Simulation summary

## CsLi2BS3 in Pnma
r2SCAN+rVV10 results
unit cell volume (28 atoms): 631.4 Å³

## Tm2O2Se (thulium oxyselenide) in P-3m1
HSEsol results
unit cell volume: 81.28 Å³
number of atoms in the cell: 5

## Tl2MoO4 in R3
r2SCANh results
cell volume (hexagonal axes, 21 atoms): 537.0 Å³
volume per atom: 25.57 Å³

## Y5TiN4 in C2/m
r²SCAN results
unit cell volume: 338.0 Å³
number of formula units Z: 2

## Tl2HgGeSe4 in I-42m
r²SCAN results
volume of the conventional unit cell: 448.6 Å³
number of formula units Z: 2

## intermetallic CoPtNi4 in Cmmm
GGA-PBEsol results
cell volume V (Z = 2): 135.3 Å³
volume per atom: 11.27 Å³

## CdHg4Te5 (cadmium mercury telluride) in I-4m2
SevenNet-l3i5 (machine-learned potential) results
cell volume (20 atoms): 737.0 Å³

## LaSeS in P2_1/c
r²SCAN results
unit-cell volume (12 atoms): 295.7 Å³

## Ba2FeMoO6 (barium iron molybdate) in P4/mmm
r2SCAN+U results
volume of the conventional unit cell: 132.1 Å³
number of formula units Z: 1

## LaZnPS in R-3m
PET-MAD-S 1.6 (machine-learned potential) results
volume of the unit cell (hexagonal axes, 24 atoms): 562.7 Å³

## Ti2NbN3 in I4/mmm
GGA-PBEsol results
unit cell volume: 116.9 Å³
number of formula units Z: 2
volume per atom: 9.745 Å³

## InAsO3 in R3m
GGA-PBEsol results
cell volume (hexagonal axes, 15 atoms): 233.7 Å³

## wurtzite boron nitride
PET-MAD-S 1.6+D3(BJ) (machine-learned potential) results
unit cell volume (4 atoms): 23.39 Å³

## GeNb2O6 in Cc
r2SCANh results
unit cell volume: 454.3 Å³
number of atoms in the cell: 36
volume per atom: 12.62 Å³

## CaFCl in P6_3/mmc
GGA-PBE results
unit cell volume: 112.2 Å³
number of formula units Z: 2

## SnGe7 (tin germanide) in Amm2
GGA-PBE results
cell volume: 407.4 Å³
number of formula units Z: 2

## PtZnGe2 (platinum zinc germanide) in P-3m1
optB88-vdW results
conventional cell volume: 75.00 Å³
number of formula units Z: 1

## orthorhombic CrVO4 in Cmcm
LDA results
cell volume V (24 atoms): 261.9 Å³
volume per atom: 10.91 Å³

## intermetallic Ti4GaSn in P-6m2
GGA-PBEsol results
cell volume V (Z = 1): 100.2 Å³

## Li2ZnO2 (lithium zinc oxide) in I4_1/acd
r²SCAN results
unit-cell volume (40 atoms): 370.8 Å³
volume per atom: 9.270 Å³

## Na2LaInTe4 (sodium lanthanum indium telluride) in P2/m
r²SCAN results
unit-cell volume: 262.8 Å³
number of atoms in the cell: 8
volume per atom: 32.85 Å³

## Pd4Pt11Hg2Bi12Te2 in R-3m
r2SCAN+rVV10 results
cell volume V (hexagonal axes): 2081 Å³
number of formula units Z: 3
volume per atom: 22.38 Å³

## YNp3Sb4 (yttrium neptunium antimonide) in Pm-3m
GGA-PBEsol results
unit-cell volume (8 atoms): 228.7 Å³
volume per atom: 28.58 Å³

## diamond-cubic germanium
GFN1-xTB (tight binding) results
volume of the conventional unit cell: 195.0 Å³
number of atoms in the cell: 8
volume per atom: 24.38 Å³

## LuBi in P-6m2
r²SCAN results
unit cell volume (Z = 1): 61.76 Å³

## Hf2SSeTe2 in Pmm2
GGA-PBEsol results
volume of the conventional unit cell: 329.2 Å³
number of formula units Z: 2

## Mg2AlB2 (magnesium aluminum boride) in R-3m
r²SCAN results
conventional cell volume (hexagonal axes): 402.6 Å³
number of formula units Z: 6
volume per atom: 13.42 Å³

## TiW2CN2 in Cm
r²SCAN results
cell volume V (12 atoms): 120.4 Å³

## RaTe2 (radium telluride) in C2/c
GGA-PBEsol results
cell volume: 500.6 Å³
number of atoms in the cell: 12

## C18H8Ag3N3O3 in C2/c
r2SCAN+rVV10 results
unit cell volume (140 atoms): 1697 Å³

## HfCoGe (hafnium cobalt germanide) in Pnma
SevenNet-l3i5 (machine-learned potential) results
volume of the conventional unit cell (12 atoms): 183.5 Å³

## MoAlB4 (molybdenum aluminum boride) in P6/mmm
OFR2 results
volume of the unit cell (Z = 1): 51.81 Å³